{"formula": "orthorhombic Ag2InSbS4", "sg": "Pmn2_1", "xc": "r2SCAN+rVV10", "Bader partial charge averaged over Ag sites [e]": 0.44, "Bader partial charge averaged over In sites [e]": 1.32, "Bader partial charge averaged over Sb sites [e]": 1.27, "Bader partial charge averaged over S sites [e]": -0.87}